TiWMn<sub>2</sub> in No. 225 by r2SCAN meta-GGA => mean atoms-in-molecules (AIM) charge on Ti 1.34 e, mean atoms-in-molecules (AIM) charge on W -0.30 e, mean atoms-in-molecules (AIM) charge on Mn -0.52 e
V<sub>2</sub>Co<sub>3</sub>Si in No. 194 by r2SCAN meta-GGA => mean atoms-in-molecules (AIM) charge on V 1.03 e, mean atoms-in-molecules (AIM) charge on Co -0.68 e, mean atoms-in-molecules (AIM) charge on Si -0.01 e
Nb10Ge6P in P-31m by r2SCAN meta-GGA => mean atoms-in-molecules (AIM) charge on Nb 0.87 e, mean atoms-in-molecules (AIM) charge on Ge -1.21 e, mean atoms-in-molecules (AIM) charge on P -1.48 e
Mg<sub>2</sub>Pd<sub>4</sub>Ag<sub>3</sub> in No. 12 by r2SCAN meta-GGA => mean atoms-in-molecules (AIM) charge on Mg 1.60 e, mean atoms-in-molecules (AIM) charge on Pd -0.64 e, mean atoms-in-molecules (AIM) charge on Ag -0.22 e
Sc<sub>4</sub>Cr<sub>2</sub>Ga<sub>3</sub>C<sub>3</sub> in No. 15 by r2SCAN meta-GGA => mean atoms-in-molecules (AIM) charge on Sc 1.60 e, mean atoms-in-molecules (AIM) charge on Cr 0.96 e, mean atoms-in-molecules (AIM) charge on Ga -0.91 e, mean atoms-in-molecules (AIM) charge on C -1.87 e
AgCoSe<sub>2</sub> in No. 166 by r2SCAN meta-GGA => mean atoms-in-molecules (AIM) charge on Ag 0.23 e, mean atoms-in-molecules (AIM) charge on Co 0.62 e, mean atoms-in-molecules (AIM) charge on Se -0.42 e
V12InAl3 in Pmmm by r2SCAN meta-GGA => mean atoms-in-molecules (AIM) charge on V 0.21 e, mean atoms-in-molecules (AIM) charge on In -1.15 e, mean atoms-in-molecules (AIM) charge on Al -0.47 e
Pd2Ge3 in Pnma by r2SCAN meta-GGA => mean atoms-in-molecules (AIM) charge on Pd -0.46 e, mean atoms-in-molecules (AIM) charge on Ge 0.31 e